Q: What does r2SCAN give for monoclinic Zn2Si2As3P [C2, no. 5] (at 300 K)?
A: The median heat-carrier MFP is 310 nm, the v_median of heat-carrying phonons is 3.1 km/s and the median τph (heat carriers) is 94 ps.

Q: What does CHGNet 0.3.0+D3(BJ) (machine-learned potential) give for triclinic In2Ta2CO7 [P-1, no. 2] (close pair)?
A: The pair association energy (negative favors association) is -5.522 eV.